Within r2SCAN, YPS (space group P4/nmm) is found to have a wavelength of the reflectance dip of 450 nm and a R at the reflectance dip of 22 %.
Hf3AuC2 (space group P6_3/mmc, hexagonal) was studied in r2SCAN, where its wavelength of the reflectance dip equals 440 nm and its R at the reflectance dip equals 37 %.